First-principles data

- Ti$_3$MoMn$_2$ (P4/mmm): r²SCAN V/N 15.4 Å³ per atom
- RbYMgTe$_3$ (P2$_1$/m): r2SCAN+rVV10 hull distance 24 meV atom⁻¹, cohesive energy E$_c$ 3.84 eV/atom, mass per unit volume 4.38 g/cc, heat of formation with spin-orbit effects included -1.417 eV/atom
- Sc7Rh2Te2 (Imm2): r²SCAN ε$_1$ at 633 nm 1.1, ε″(633 nm) 12
- Pd3AuTe6 (R3): r2SCAN+rVV10 spectral reflectance R(λ) at 450 nm 63 %, spectral reflectance R(λ) at 550 nm 65 %, spectral reflectance R(λ) at 633 nm 61 %, spectral reflectance R(λ) at 650 nm 61 %
- LaAuZn$_2$Ge (Imm2): r²SCAN formation energy from the elements -0.61 eV/atom
- MgIn2Ga2 (P4/mbm): r²SCAN magnesium electric field gradient (V$_{zz}$) 1.33 ×10²¹ V/m², Mg quadrupolar asymmetry parameter η$_Q$ 0.00, size of the Mg NMR quadrupolar coupling C$_Q$ 6.39 MHz, highest nuclear quadrupole resonance frequency of magnesium 1.92 MHz, indium electric field gradient (V$_{zz}$) -4.10 ×10²¹ V/m², In quadrupolar asymmetry parameter η$_Q$ 0.79
- GaSbAs (As fraction 0.756) (F-43m), randomly substituted solid solution: r2SCAN+rVV10 mean Ga–Sb NN distance 2.60 angstrom, mean Ga–As NN distance 2.46 angstrom
- RbPdRu$_2$O$_8$ (C2/m): r²SCAN ΔE to next VB (same spin) 0.12 eV
- GaAlAs$_2$ (P-4m2), [100], [001] shear strain component = +5.4%: r²SCAN lowest ω$_{opt}$(Γ) (< 0 if imaginary) 75.37 cm^-1, average ε$_∞$ 9.780, orientationally averaged refractive index in the long-wavelength limit 3.127
- Cs$_3$Sr$_2$PaTe$_6$ (C2/m): r2SCAN+rVV10 average Cs Bader charge 0.76 e, average Sr Bader charge 1.48 e, average Pa Bader charge 1.97 e, average Te Bader charge -1.20 e
- CdVI4 (C2/m): r2SCAN+U+rVV10 b-axis hole effective mass 0.89 m_0, hole effective mass at 28 degrees from the direction perpendicular to the bc plane 5.9 m_0, effective mass of holes at an angle of 15° to [10−1] 43 m_0
- PtAl$_3$ (P-3m1): WC near-Fermi-level density of states (DOS, window half-width ≈ 0.2 eV) 0.351 states/eV per atom, mean Fermi speed 6.975 10⁵ m/s
- ScHfZn$_3$ (Cmcm): r²SCAN DOS at the Fermi level 0.75 per eV per atom
- CuRhSnSe$_4$ (Imma): r²SCAN dE_g/dP 0.7 meV/GPa, computed bandgap volume deformation potential α$_V$ -0.06 eV, computed a$_V$ (lowest direct gap) -0.63 eV, hydrostatic bulk modulus 79.3 GPa
- BaIr4In2Ge4 (I-42m): r2SCAN shifted to the HSE06 gap refractive index at 589 nm (E ⊥ c) 4.87, index of refraction along c at a wavelength of 589 nm 4.70
- spinel HgCr$_2$Se$_4$: vdW-DF2 computed E$_{gap}$ 0.00 eV [observed: optical gap = 0.84 eV (spinel, 298 K)]
- ErPt$_2$ on CdSe(0001): r²SCAN interfacial energy 0.18 J m⁻²
- CsGeSbI$_6$ (P312): GW (G0W0@r2SCAN) computed E$_{gap}$ 3.69 eV
- FrMgAuS$_2$ (Cmme): r2SCAN+rVV10 shifted to the HSE06 gap RI (long-wavelength limit) 2.20, ion-clamped dielectric constant 4.85, real refractive index (589 nm) 2.30, birefringence Δn at long wavelengths 0.093, birefringence Δn at 589 nm 0.110, Abbe number (ν$_d$) 15
- C4H8N10O8 (P-1), -3% biaxial strain in the (001) plane: r2SCAN+D3(BJ) (remark: doubtful) effective mass of electrons 4.95 m_0
- SrPtP (P-6m2): LAK computed E$_{gap}$ 0.00 eV
- Ca$_2$BrCl$_3$ (C2/m): r2SCAN+rVV10 shifted to the HSE06 gap index of refraction at 589 nm for light polarized 14° from the c-axis 1.70, refractive index along the b axis at 589 nm 1.74, refractive index at 589 nm in a direction 45° from the a axis 1.74
- Ga$_3$AlO$_6$ (P-1), (010) slab, 2 O termination above GaAlO$_2$: r²SCAN surface energy per unit area 0.76 J m⁻²
- Na$_8$Bi$_2$Te (Immm): HSE computed E$_{gap}$ 0.43 eV
- ε-Cu3Sn (Cmcm), neutral Cu vacancy, site 8g at 0.25 0.88 0.25, Cu-rich: r²SCAN formation energy E$_f$ 0.27 eV
- Sr$_2$NbN$_3$ (C2/c), T/K = 600: r²SCAN a-axis phonon thermal conductivity κ$_{ph}$ 1.6 W/mK, phonon thermal conductivity along b 1.3 W/mK, phonon thermal conductivity parallel to c 1.3 W/mK
- Bi$_2$SbS$_4$Br (C2/m): r2SCAN+rVV10 formation energy from the elements -0.46 eV/atom
- Ba2CuWO6 (I4/mmm): r²SCAN one-dimensional rms displacement of Ba atoms at 0 K 0.036 angstrom, one-dimensional rms displacement of Cu atoms at 0 K 0.040 angstrom, one-dimensional rms displacement of W atoms at 0 K 0.027 angstrom, one-dimensional rms displacement of O atoms at 0 K 0.059 angstrom
- C$_8$H$_7$NdO$_9$ (P-1): r2SCAN+rVV10 bulk modulus K 40 GPa
- BiFe$_2$Si$_2$O$_9$ (P1): r2SCAN+U+rVV10 silicon 3p occupation number per atom 0.9, occupied Si 3p band center relative to the valence band maximum -5.93 eV, oxygen 2p occupation number per atom 5.1, occupied O 2p band center relative to the valence band maximum -3.44 eV
- Al(111) [Fm-3m]/MoC(10-10) [P-6m2] junction: r2SCAN+rVV10 W$_{sep}$ 3.79 J m⁻², minimum interfacial distance 1.99 angstrom, Φ(film) − Φ(substrate) -1.31 eV
- Sr$_2$SiS$_4$ (P2$_1$/m), S-site vacancy (VS), 4f site at (0.01, 0.5, 0.74): DD-RSH-CAM (remark: further charges may be stable; By its imaginary polar vibration the perfect crystal would distort at 0 K, and these numbers are for the undistorted form) (+2/0) defect level above the top of the valence band 2.42 eV, (+2/0) defect level below the bottom of the conduction band 2.37 eV